DFT results

- beta-Ga$_2$O$_3$, iron interstitial (Fe$_{i}$): DFT-HSE06 (remark: further charges may be stable) relaxation energy (electron capture at charge +3) 1.19 eV, mean phonon energy (electron capture at charge +3) 72 meV, lower bound on the Huang Rhys factor (electron capture at charge +3) 16.6, emission width at 300 K (electron capture at charge +3) 0.73 eV
- MgCdPt2In2 (space group P-4m2), +2% biaxial strain in the (001) plane: DFT-HSE06 (remark: doubtful) energy relative to the unstrained cell 4.635 meV/atom
- Co1 Nb1 Ni6 (space group #12): DFT-r2SCAN site moments (Nb) -0.04 μB, site moments (Co) 2.15 μB
- cubic LaZn(110)/cubic FeRh(110) interface: r2SCAN+rVV10 work of separation 3.06 J/m², shortest distance across 2.53 Å, contact potential -1.63 eV
- Ba1 Pt4 Sn2 Sr1 (space group #187): DFT-r2SCAN electrons per atom (filled shells, Sn 5p) 3.0, band centre from the Fermi level (filled shells, Sn 5p) -3.50 eV
- BaSrMn2O6 (space group P63/mmc): r2SCAN+U energy above hull 2 meV/atom, density 5.86 g/cm³
- SnGeO4 (space group I41md), Cl on O's site, site 8b at 0 0.19 0.73, in the growth that favours it most: r2SCAN with HSE06 band edges (remark: further charges may be stable) formation energy with Fermi level at valence band top (charge 0) 3.00 eV
- I1 Na1 Ni1 O6 (space group #149), neutral nickel self-interstitial (Ni$_{i}$), 27-atom simulation cell, with respect to the elemental phases: DFT-r2SCAN formation energy -1.43 eV
- Ga7 P4 Sb3 (space group #160): DFT-PBEsol lowest optical phonon at the zone centre (negative if imaginary) 30.58 cm⁻¹
- RbScO2 (space group R-3m), electrons: r2SCAN with spin–orbit coupling highest power factor over relaxation time (300 K) 12 ×10¹⁰ W/(m K² s), highest power factor over relaxation time (600 K) 32 ×10¹⁰ W/(m K² s), highest power factor over relaxation time (900 K) 57 ×10¹⁰ W/(m K² s)
- Cd1 S2 Se4 Zn5 (space group #1): DFT-PBEsol lowest optical phonon at the zone centre (negative if imaginary) 50.63 cm⁻¹
- Hf2 S5 Se1 V1 (space group #8), external pressure of 3 GPa: r2SCAN+rVV10 net magnetic moment 0.12 μB/atom
- Co1 Ni1 Zr1 (space group #74): DFT-r2SCAN shear modulus 71 GPa, Young's modulus 185 GPa
- Cu2AuSiS4 (space group I-42m): DFT-r2SCAN unscreened plasma energy of free electrons 2.24 eV, least unscreened plasma energy over polarisations 1.90 eV, lowest plasmon 18.46 eV, sunlight absorbed by an opaque piece 74 %, daylight through a 10 nm film 87 %, width of hyperbolic range 0.00 eV
- WC-type ZrTe(10$\bar{1}$0)/cubic CdTe(110) interface: r2SCAN+rVV10 (remark: this method failed a lab check: work of separation) work of separation 0.21 J/m²
- Cu1 Ga2 Pt1 Sr1 (103) (space group #129), terminated by CuGa over Pt: DFT-r2SCAN outer atoms move out from slab middle (Cu) -0.31 Å, outer atoms move out from slab middle (Ga) -0.11 Å